DFT results

According to r²SCAN, YRhPt2Si2 [P-3m1] has a states at the Fermi level per eV per atom of its element (Y 4d) of 0.38, a states at the Fermi level per eV per atom of its element (Rh 4d) of 0.43, a states at the Fermi level per eV per atom of its element (Pt 5d) of 0.14 and a states at the Fermi level per eV per atom of its element (Si 3p) of 0.26.
At the r²SCAN level, Ta5NbC6 [C2/m] shows a states at the Fermi level per eV per atom of its element (Ta 5d) of 0.38, a states at the Fermi level per eV per atom of its element (Nb 4d) of 0.54 and a states at the Fermi level per eV per atom of its element (C 2p) of 0.13.
At the r²SCAN level, PdCu4Al5 [P4/mmm] shows a states at the Fermi level per eV per atom of its element (Pd 4d) of 0.098, a states at the Fermi level per eV per atom of its element (Cu 3d) of 0.064 and a states at the Fermi level per eV per atom of its element (Al 3p) of 0.19.
According to r²SCAN, ScCuZn4 [Pmma] has a states at the Fermi level per eV per atom of its element (Sc 3d) of 1.18, a states at the Fermi level per eV per atom of its element (Cu 3d) of 0.073 and a states at the Fermi level per eV per atom of its element (Zn 3d) of 0.009.
According to r²SCAN, Sc3N2S [P6_3/mmc] has a states at the Fermi level per eV per atom of its element (Sc 3d) of 0.39, a states at the Fermi level per eV per atom of its element (N 2p) of 0.024 and a states at the Fermi level per eV per atom of its element (S 3p) of 0.029.
At the r²SCAN level, ZnGaAl [Amm2] shows a states at the Fermi level per eV per atom of its element (Zn 3d) of 0.011, a states at the Fermi level per eV per atom of its element (Ga 4s) of 0.093, a states at the Fermi level per eV per atom of its element (Ga 4p) of 0.34 and a states at the Fermi level per eV per atom of its element (Al 3p) of 0.22.
According to r²SCAN, Y4RuIr3 [P4/mmm] has a states at the Fermi level per eV per atom of its element (Y 4d) of 0.19, a states at the Fermi level per eV per atom of its element (Ru 4d) of 0.42 and a states at the Fermi level per eV per atom of its element (Ir 5d) of 0.37.
At the r²SCAN level, Ag5Al7 [Pm] shows a states at the Fermi level per eV per atom of its element (Ag 4d) of 0.063 and a states at the Fermi level per eV per atom of its element (Al 3p) of 0.28.
According to r2SCAN+U, Tl2Pu2Br7 [Cmmm] has a states at the Fermi level per eV per atom of its element (Tl 6s) of 0.001, a states at the Fermi level per eV per atom of its element (Tl 6p) of 0.005, a states at the Fermi level per eV per atom of its element (Pu 6d) of 0.046, a states at the Fermi level per eV per atom of its element (Pu 5f) of 4.03 and a states at the Fermi level per eV per atom of its element (Br 4p) of 0.031.
According to r²SCAN, BaNi4Sb2 [R-3m] has a states at the Fermi level per eV per atom of its element (Ba 5d) of 0.24, a states at the Fermi level per eV per atom of its element (Ni 3d) of 0.63, a states at the Fermi level per eV per atom of its element (Sb 5s) of 0.019 and a states at the Fermi level per eV per atom of its element (Sb 5p) of 0.26.
According to r²SCAN, Y5Zn2Sb [I4/mcm] has a states at the Fermi level per eV per atom of its element (Y 4d) of 0.83, a states at the Fermi level per eV per atom of its element (Zn 3d) of 0.021, a states at the Fermi level per eV per atom of its element (Sb 5s) of 0.009 and a states at the Fermi level per eV per atom of its element (Sb 5p) of 0.056.
According to r²SCAN, Sc2Fe3Co [P6_3/mmc] has a states at the Fermi level per eV per atom of its element (Sc 3d) of 0.30, a states at the Fermi level per eV per atom of its element (Fe 3d) of 0.29 and a states at the Fermi level per eV per atom of its element (Co 3d) of 0.17.
According to r²SCAN, Co5Pt4 [I4/mmm] has a states at the Fermi level per eV per atom of its element (Co 3d) of 0.93 and a states at the Fermi level per eV per atom of its element (Pt 5d) of 0.39.
According to r²SCAN, Y5Ga2Ge [I4/mcm] has a states at the Fermi level per eV per atom of its element (Y 4d) of 1.04, a states at the Fermi level per eV per atom of its element (Ga 4s) of 0.023, a states at the Fermi level per eV per atom of its element (Ga 4p) of 0.35, a states at the Fermi level per eV per atom of its element (Ge 4s) of 0.006 and a states at the Fermi level per eV per atom of its element (Ge 4p) of 0.077.
According to r2SCAN+rVV10, SrAg5Te4 [Immm] has a states at the Fermi level per eV per atom of its element (Ag 4d) of 0.17, a states at the Fermi level per eV per atom of its element (Sr 4d) of 0.19, a states at the Fermi level per eV per atom of its element (Te 5s) of 0.030 and a states at the Fermi level per eV per atom of its element (Te 5p) of 0.85.
According to r²SCAN, Ba2AuZn5 [Cmcm] has a states at the Fermi level per eV per atom of its element (Ba 5d) of 0.93, a states at the Fermi level per eV per atom of its element (Au 5d) of 0.037 and a states at the Fermi level per eV per atom of its element (Zn 3d) of 0.005.
According to r²SCAN, Ba2CaCu2 [P4/mbm] has a states at the Fermi level per eV per atom of its element (Ba 5d) of 0.72, a states at the Fermi level per eV per atom of its element (Ca 3d) of 0.48 and a states at the Fermi level per eV per atom of its element (Cu 3d) of 0.038.
According to r2SCAN+U, Na2NiRhO4 [P2/m] has a states at the Fermi level per eV per atom of its element (Ni 3d) of 0.14, a states at the Fermi level per eV per atom of its element (Rh 4d) of 1.37 and a states at the Fermi level per eV per atom of its element (O 2p) of 0.28.
At the r²SCAN level, Sc2RuPt [P4/mmm] shows a states at the Fermi level per eV per atom of its element (Sc 3d) of 0.25, a states at the Fermi level per eV per atom of its element (Ru 4d) of 0.10 and a states at the Fermi level per eV per atom of its element (Pt 5d) of 0.11.
According to r²SCAN, Zr2Pd3Au2 [C2/m] has a states at the Fermi level per eV per atom of its element (Zr 4d) of 0.62, a states at the Fermi level per eV per atom of its element (Pd 4d) of 0.12 and a states at the Fermi level per eV per atom of its element (Au 5d) of 0.068.
According to r²SCAN, La2Pd2GeSb [P-6m2] has a states at the Fermi level per eV per atom of its element (Sb 5p) of 0.32.
According to r²SCAN, ScAuZnGa [F-43m] has a states at the Fermi level per eV per atom of its element (Sc 3d) of 0.44, a states at the Fermi level per eV per atom of its element (Au 5d) of 0.065, a states at the Fermi level per eV per atom of its element (Zn 3d) of 0.008, a states at the Fermi level per eV per atom of its element (Ga 4s) of 0.036 and a states at the Fermi level per eV per atom of its element (Ga 4p) of 0.27.
According to r²SCAN, Y2HfN3 [I4/mmm] has a states at the Fermi level per eV per atom of its element (Y 4d) of 0.25, a states at the Fermi level per eV per atom of its element (Hf 5d) of 0.35 and a states at the Fermi level per eV per atom of its element (N 2p) of 0.059.
At the r²SCAN level, Sr3Au2Al7 [R-3m] shows a states at the Fermi level per eV per atom of its element (Sr 4d) of 0.48, a states at the Fermi level per eV per atom of its element (Au 5d) of 0.084 and a states at the Fermi level per eV per atom of its element (Al 3p) of 0.37.